* wurtzite BeSe, +1.5% biaxial strain in the (11-20) plane: PBEsol on HSE06 bands with spin–orbit coupling 300 K hole mobility μp, avg. over crystal directions 285.8 cm2/V·s, 300 K average hole mobility in the plane of the applied strain 180.0 cm2/V·s